At the r²SCAN level, Nb2MoCr (Imma) shows a magnetic moment per formula unit of 0.5 μB.

According to HSE06, TaCo (Pm-3m) (remark: not the ground state) has a magnetic moment per formula unit of 1.93 μB.

According to r²SCAN, CaNi4Cd2 (P42/mnm) (remark: the magnetic order is undecided) has a magnetic moment per formula unit of 0.00 μB.

At the GGA-PBE level, half-Heusler lithium zinc nitride shows a magnetic moment per formula unit of 0.00 μB.